DFT results

orthorhombic TiLa<sub>3</sub>Se<sub>6</sub> [Cmc2<sub>1</sub>, No. 36] was studied in r2SCAN+rVV10, where its electron mass parallel to the c-axis equals 1.9 m0, its b-axis electron effective mass equals 6.4 m0 and its electron effective mass along [100] equals 7.9 m0.
Within r2SCAN+rVV10, NbAsO4 [P-1] is found to have a conduction-band effective mass at 14° from [110] of 1.4 m0, a conduction-band effective mass at 8° from [1−10] of 2.2 m0 and an electron effective mass in a direction tilted 8 degrees from the c axis of 7.0 m0.
trigonal Pb<sub>4</sub>I<sub>3</sub>Br<sub>5</sub> [P3m1, No. 156] was studied in r2SCAN+rVV10, where its electron effective mass in the ab plane equals 0.37 m0.
hexagonal AlCoDy<sub>3</sub>S<sub>7</sub> [P6<sub>3</sub>, No. 173] was studied in DFT (r2SCAN), where its electron effective mass in the ab plane equals 23 m0 and its electron mass parallel to the c-axis equals 3.0 m0.
orthorhombic GeS [Fddd, No. 70] was studied in DFT (r2SCAN), where its electron effective mass along [100] equals 0.22 m0, its b-axis electron effective mass equals 0.30 m0 and its electron mass parallel to the c-axis equals 1.4 m0.
orthorhombic LuKCs<sub>2</sub>Sb<sub>2</sub> [Ibam, No. 72] was studied in r2SCAN+rVV10, where its electron mass parallel to the c-axis equals 0.71 m0, its electron effective mass along [100] equals 0.98 m0 and its b-axis electron effective mass equals 0.99 m0.
Within DFT (r2SCAN), monoclinic OsBiSr<sub>2</sub>O<sub>6</sub> [C2/m, No. 12] is found to have a b-axis electron effective mass of 0.69 m0, an electron effective mass perpendicular to the bc plane of 0.72 m0 and an electron mass parallel to the c-axis of 0.83 m0.
CaFe2Si4O12 [C2] was studied in r2SCAN+U, where its electron mass parallel to the c-axis equals 24 m0.
Within DFT (r2SCAN), hexagonal SnCuY<sub>3</sub>Se<sub>7</sub> [P6<sub>3</sub>, No. 173] is found to have an electron effective mass in the ab plane of 0.96 m0 and an electron mass parallel to the c-axis of 0.29 m0.
Within DFT (r2SCAN), tetragonal garnet CaGeO<sub>3</sub> is found to have an electron effective mass in the ab plane of 0.43 m0 and an electron mass parallel to the c-axis of 0.44 m0.
monoclinic TbCe<sub>2</sub>Cs<sub>3</sub>S<sub>6</sub> [C2/m, No. 12] was studied in r2SCAN+rVV10, where its effective electron mass at 6° to the ab-plane normal equals 0.63 m0 and its m<sub>e</sub>* perpendicular to that axis equals 0.58 m0.
tetragonal ZnSb<sub>2</sub> [P4<sub>3</sub>2<sub>1</sub>2, No. 96] was studied in r2SCAN+rVV10, where its electron effective mass in the ab plane equals 0.34 m0 and its electron mass parallel to the c-axis equals 2.3 m0.
Within r2SCAN+rVV10, monoclinic Sn<sub>4</sub>SiS<sub>6</sub> [Cc, No. 9] is found to have an effective mass of electrons at an angle of 16° to the crystallographic a axis of 0.51 m0, an effective electron mass at 16° to the ab-plane normal of 2.8 m0 and a b-axis electron effective mass of 5.5 m0.
CmCoH6 [R-3m] was studied in DFT (r2SCAN), where its electron effective mass in the ab plane equals 0.56 m0 and its electron mass parallel to the c-axis equals 0.53 m0.
γ-NH4Br [P4/nmm] was studied in r2SCAN+rVV10, where its electron effective mass in the ab plane equals 0.34 m0 and its electron mass parallel to the c-axis equals 0.36 m0.
triclinic CuP<sub>4</sub>S<sub>3</sub>Br [P-1, No. 2] was studied in r2SCAN+rVV10, where its electron effective mass at 16° from the b axis equals 2.2 m0, its electron effective mass m* along a direction tilted 13° from the reciprocal axis a* equals 3.7 m0 and its effective electron mass at 14° to the ab-plane normal equals 6.7 m0.
Within DFT (r2SCAN), monoclinic K<sub>3</sub>PO<sub>4</sub>·7H<sub>2</sub>O [P2<sub>1</sub>, No. 4] is found to have a b-axis electron effective mass of 0.52 m0, a conduction-band effective mass at 10° from [10−1] of 0.53 m0 and a conduction-band effective mass at 5° from [101] of 0.54 m0.
Within r2SCAN+U, triclinic W<sub>3</sub>Bi<sub>17</sub>O<sub>34</sub> [P1, No. 1] is found to have a conduction-band effective mass at 20° from [101] of 2.1 m0, a conduction-band effective mass at 10° from [011] of 4.2 m0 and a conduction-band effective mass at 19° from [110] of 8.0 m0.
orthorhombic PtBaP<sub>2</sub>O<sub>7</sub> [Pnma, No. 62] was studied in DFT (r2SCAN), where its b-axis electron effective mass equals 3.2 m0, its electron mass parallel to the c-axis equals 11 m0 and its electron effective mass along [100] equals 26 m0.
Within r2SCAN+rVV10, monoclinic C<sub>9</sub>H<sub>18</sub>N<sub>2</sub>O<sub>3</sub>S [P2<sub>1</sub>, No. 4] is found to have an electron effective mass along [100] of 18 m0, a m<sub>e</sub>* (⊥ ab) of 19 m0 and a b-axis electron effective mass of 25 m0.
monoclinic AcLa<sub>2</sub>Tl<sub>3</sub>Te<sub>6</sub> [C2/m, No. 12] was studied in r2SCAN+rVV10, where its effective mass of electrons at an angle of 2° to the crystallographic a axis equals 0.53 m0, its b-axis electron effective mass equals 0.60 m0 and its effective electron mass at 2° to the ab-plane normal equals 1.5 m0.
T2-Al<sub>2</sub>MgC<sub>2</sub> was studied in DFT (r2SCAN), where its electron effective mass in the ab plane equals 0.35 m0 and its electron mass parallel to the c-axis equals 0.47 m0.
orthorhombic Y<sub>2</sub>CaO<sub>4</sub> [Cmcm, No. 63] was studied in DFT (r2SCAN), where its electron effective mass along [100] equals 0.52 m0, its b-axis electron effective mass equals 0.85 m0 and its electron mass parallel to the c-axis equals 1.7 m0.
rhombohedral Nb<sub>3</sub>WP<sub>6</sub>O<sub>24</sub> [R3, No. 146] was studied in r2SCAN+U, where its electron effective mass in the ab plane equals 6.3 m0 and its electron mass parallel to the c-axis equals 6.4 m0.